Calculated properties

SbPSe3 (space group Pnma, orthorhombic)
functional: r2SCAN+rVV10
principal EFG component V_zz at the Sb site: -20.7 ×10²¹ V/m²
asymmetry parameter η of the Sb EFG tensor: 0.16
absolute value of eQV_zz/h at the antimony nucleus: 272 MHz
highest nuclear quadrupole resonance frequency of antimony: 81.1 MHz
principal EFG component V_zz at the P site: -1.80 ×10²¹ V/m²
asymmetry parameter η of the P EFG tensor: 0.05

Fr2Ga2Bi2O (space group C2/m, monoclinic)
functional: DFT-PBEsol
formation energy from the elements: -0.64 eV atom⁻¹

Ag2Be2F7 (space group C2/m)
functional: DFT (r2SCAN)
average Bader volume of Ag: 18.1 Å3
average Bader volume of Be: 1.3 Å3
average Bader volume of F: 14.5 Å3

Cu2RuS3 (space group Pca21, orthorhombic)
functional: PET-MAD, harmonic, on a structure that the potential relaxed and DFT didn't
lowest Γ-point optical phonon frequency from a machine-learned potential (negative if imaginary): 22 cm⁻¹
maximum phonon frequency at Γ from a machine-learned interatomic potential (no NAC): 399 cm⁻¹
phonon ω_min over cell-doubling q (ML potential, < 0 if imaginary): 9 cm⁻¹
MLIP minimum phonon frequency ω_min (negative if imaginary, otherwise 0): 0 cm⁻¹
MLIP maximum phonon frequency: 399 cm⁻¹
average phonon frequency from a machine-learning interatomic potential: 221 cm⁻¹